DFT results

According to r2SCAN + SOC, CsC3ON3 (space group P21/c) has a r2SCAN gap with the coupling of 2.35 eV. At the r2SCAN meta-GGA level, HfPdAu6 intermetallic (space group C2/m) shows a field gradient Vzz (Hf) of 6.80 ×10²¹ V/m², a field gradient's asymmetry (Hf) of 0.46, a quadrupole coupling size (Hf) of 554 MHz, a highest NQR line (Hf) of 116 MHz and a field gradient Vzz (Pd) of -1.74 ×10²¹ V/m². At the DFT-LDA level, a (10-11) thin film of AgCu2Sn4 intermetallic (~7 Å thick, indexed on the ordered crystal's axes, outermost Sn replaced by Al) shows a work function of 4.18 eV. At the r2SCAN meta-GGA level, SrIrPdGaSn (space group P4/nmm) shows a nearest neighbours (Ir–Ga) of 2.50 Å, a nearest neighbours (Pd–Ga) of 2.59 Å, a nearest neighbours (Pd–Sn) of 2.72 Å and a nearest neighbours (Sr–Ir) of 3.27 Å. At the r2SCAN+rVV10 level, C14H15NO3S (space group P21) shows a mean Bader basin volume (C) of 10.5 Å³, a mean Bader basin volume (H) of 6.3 Å³, a mean Bader basin volume (O) of 17.5 Å³, a mean Bader basin volume (N) of 13.5 Å³ and a mean Bader basin volume (S) of 5.8 Å³. According to r2SCAN meta-GGA, sodium copper manganese selenide (NaCuMnSe2) (space group P3m1) has a mean phonon frequency (Na) of 143 cm-1, a mean phonon frequency (Cu) of 93 cm-1, a mean phonon frequency (Mn) of 162 cm-1 and a mean phonon frequency (Se) of 137 cm-1. At the HSE06 hybrid DFT level, the (010) surface of Zn(BF4)2 (space group C2/c) (ending in 2 F over 2 B (out of B2F4), 4 F (out of B2F4), 2 F and Zn, from the bulk band edges) shows a surface ionization energy of 12.19 eV. At the HSE06 hybrid DFT level, lanthanum palladium iridium oxide (LaPdIrO6) (space group P-31c) shows an electronic permittivity of 6.45, a refractive index of 2.54, a birefringence of 0.573, a reflectance below the gap of 0.189 and an electronic polarisability of 18.8 Å³ per formula unit. According to HSE06 hybrid DFT, BaGe2Br6 (space group C2/m) has a calculated least direct gap of 2.68 eV and a calculated band gap with spin-orbit coupling of 2.65 eV. According to r2SCAN + SOC, nickel platinum antimonide (NiPt6Sb) (space group Fmmm) has a spin magnetisation of 0.12 T. At the r2SCAN+DMFT at 600 K with a fixed double counting, paramagnetic level, Y3VC2N2 (space group P63/mmc) (double counting: fixed, bands: r2scan, kelvin: 600) shows a paramagnet's gap by DMFT of 0.0 eV, a mass enhancement by DMFT of 1.21, an electronic heat capacity coefficient γ by DMFT, per formula unit of 6.0 mJ/(mol K²), a paramagnet's largest lasting local moment along one axis by DMFT of 0.20 μB and a largest instantaneous local moment along one axis by DMFT of 1.75 μB. According to r2SCAN meta-GGA, calcium yttrium selenide (Ca3Y5Se8) (space group R-3m) has a mean Bader basin volume (Ca) of 13.5 Å³, a mean Bader basin volume (Y) of 16.4 Å³ and a mean Bader basin volume (Se) of 33.7 Å³. At the HSE06 hybrid DFT level, silver tantalum tungsten oxide (AgTaWO6) (space group R3) shows a net moment of 0.00 μB per atom. At the r2SCAN meta-GGA level, vanadium molybdenum germanide (V2MoGe) (space group P42/mmc) shows a shear modulus of 116 GPa, a Young's modulus of 296 GPa, a Poisson ratio of 0.27, a density of 8.09 g/cm³, a hydrostatic bulk modulus of 218 GPa and a universal anisotropy index of 0.17. At the r2SCAN with HSE06 band edges level, C incorporated on the N sublattice in Sr2CaBN3 (space group P4/mmm) (2h position, fractional coordinates 0.5, 0.5, 0.34) shows a transition level above valence band (0/-1) of 0.00 eV and a transition level below conduction band (0/-1) of 1.70 eV. According to r2SCAN+rVV10, BaAg2SnTe3Se (space group P1) has a distance to the next valence band of 0.93 eV. At the r2SCAN meta-GGA level, yttrium manganese nickel silicide (YMnNiSi2) (space group I-4m2) shows a magnetisation of 0.58 T and a spin polarisation at Fermi level of -14 %. At the r2SCAN meta-GGA level, Nb2Pd9Zn (space group P4/mmm) shows a permittivity at 633 nm (ε1) of 5.9 and a permittivity at 633 nm (ε2) of 43. According to HSE06 hybrid DFT, SrCa7Mn5Ti3O22 (space group P1) has a calculated least direct gap of 1.73 eV. At the r2SCAN+U level, LiCrBO3 (space group P-1) shows an energy of formation of -2.31 eV per atom. According to r2SCAN meta-GGA, FePd6Au intermetallic (space group P4/mmm) has a states at Fermi level with spin-orbit coupling of 0.78 per eV per atom. According to r2SCAN meta-GGA, MgPdCuAu intermetallic (space group F-43m) has an interband ε2 (0.5 eV) of 39, an interband ε2 (0.75 eV) of 9.3, an interband ε2 (1 eV) of 4.2, an interband ε2 (1.25 eV) of 2.8, an interband ε2 (1.5 eV) of 2.7 and an interband ε2 (2 eV) of 7.3. According to r2SCAN meta-GGA, Sc3CoC4 on GaN(000-1) has an interface energy of -0.11 J/m². At the r2SCAN+rVV10 level, GeSbP (space group Pm) shows an elastic constant (C11) of 78.1 GPa, an elastic constant (C12) of 11.9 GPa, an elastic constant (C13) of 14.8 GPa, an elastic constant (C22) of 120 GPa, an elastic constant (C23) of 19.8 GPa and an elastic constant (C33) of 61.1 GPa. According to r2SCAN meta-GGA, CrFe7Al4 intermetallic (space group P-3m1) has a field gradient Vzz (Cr) of 2.20 ×10²¹ V/m², a field gradient's asymmetry (Cr) of 0.00, a quadrupole coupling size (Cr) of 7.97 MHz and a highest NQR line (Cr) of 3.99 MHz. According to DFT (PBEsol), a (110) slab of Ca4Mg intermetallic (space group I4/m) (thickness t = 6.8 Å) has a calculated band gap of 0.00 eV. According to r2SCAN+rVV10, gallium tantalum telluride (GaTa4Te8) (space group F-43m) has a log moment slope with log volume of 5.70 and a hydrostatic bulk modulus of 69.0 GPa. At the HSE06 hybrid DFT level, a random alloy of ZnTe0.111S0.889 (space group F-43m) shows a calculated band gap of 2.76 eV. At the r2SCAN+U level, lithium nickel oxide (Li3Ni4O8) (space group C2/m) shows an energy above hull of 18 meV/atom and a density of 4.80 g/cm³. At the r2SCAN meta-GGA level, NaLiGa3 (space group Cmcm) shows a nearest neighbours (Ga–Ga) of 2.57 Å, a nearest neighbours (Li–Ga) of 2.59 Å and a nearest neighbours (Na–Ga) of 3.05 Å. According to DFT (PBEsol), K4Sr4AsPBi2 (space group I4mm) has a lowest optical phonon at the zone centre (negative if imaginary) of -25.97 cm⁻¹. According to r2SCAN meta-GGA, strontium gold germanide (Sr4Au5Ge3) (space group Cm) has a mean Bader charge (Sr) of 1.42 e, a mean Bader charge (Au) of -0.90 e and a mean Bader charge (Ge) of -0.39 e.